DFT results

cubic antiperovskite La3AlN was studied in DFT (r2SCAN), where its superconducting gap equals 0.017 meV, its London penetration depth equals 70 nm, its coherence length equals 4400 nm, its Sommerfeld coefficient with phonon enhancement equals 7.3 mJ/(K² mol of formula units), its states of both spins at Fermi level equals 0.45 per eV per atom and its plasma energy equals 3.3 eV.
YNiC2 (space group #38) was studied in DFT (r2SCAN), where its superconducting gap equals 0.32 meV, its gap spread equals 40 %, its London penetration depth equals 76 nm, its coherence length equals 180 nm, its Sommerfeld coefficient with phonon enhancement equals 3.8 mJ/(K² mol of formula units) and its states of both spins at Fermi level equals 0.26 per eV per atom.
Within PBEsol with spin–orbit coupling, Nb2MoSn (space group #131) is found to have a superconducting gap of 0.096 meV, a London penetration depth of 110 nm, a coherence length of 410 nm, a Sommerfeld coefficient with phonon enhancement of 6.5 mJ/(K² mol of formula units), a states of both spins at Fermi level of 0.48 per eV per atom and a plasma energy of 2.2 eV.
L12 HfAl3 (space group #221) was studied in DFT (r2SCAN), where its superconducting gap equals 0.040 meV, its London penetration depth equals 32 nm, its coherence length equals 3600 nm, its Sommerfeld coefficient with phonon enhancement equals 5.1 mJ/(K² mol of formula units), its states of both spins at Fermi level equals 0.39 per eV per atom and its plasma energy equals 7.3 eV.
Within DFT (r2SCAN), In3SbTe2 (space group #71) is found to have a superconducting gap of 0.052 meV, a London penetration depth of 41 nm, a coherence length of 3200 nm, a Sommerfeld coefficient with phonon enhancement of 5.7 mJ/(K² mol of formula units), a states of both spins at Fermi level of 0.28 per eV per atom and a plasma energy of 5.7 eV.
Y3Si5 (space group Fdd2) was studied in DFT (r2SCAN), where its superconducting gap equals 0.18 meV, its gap spread equals 31 %, its London penetration depth equals 94 nm, its coherence length equals 280 nm, its Sommerfeld coefficient with phonon enhancement equals 11 mJ/(K² mol of formula units) and its states of both spins at Fermi level equals 0.41 per eV per atom.
Cu2As (space group #129) was studied in DFT (r2SCAN), where its superconducting gap equals 0.047 meV, its London penetration depth equals 37 nm, its coherence length equals 2600 nm, its Sommerfeld coefficient with phonon enhancement equals 3.2 mJ/(K² mol of formula units), its states of both spins at Fermi level equals 0.32 per eV per atom and its plasma energy equals 6.3 eV.
Within PBEsol with spin–orbit coupling, Mg4RuIrGe2 (space group #187) is found to have a superconducting gap of 0.24 meV, a gap spread of 83 %, a London penetration depth of 52 nm, a coherence length of 290 nm, a Sommerfeld coefficient with phonon enhancement of 17 mJ/(K² mol of formula units) and a states of both spins at Fermi level of 0.59 per eV per atom.